Task: estimate the HSE result for the (110) surface of Pd2GeSi in P4mm (9.6 Å film) (remark: doubtful: it includes the strain energy of another functional's geometry).
Answer: surface energy σ 0.73 J/m^2

Task: estimate the r2SCAN+rVV10 result for SrPbSe$_2$ in #123.
Answer: effective mass of electrons in the (001) plane 0.13 m0 and electron effective mass along [001] 0.71 m0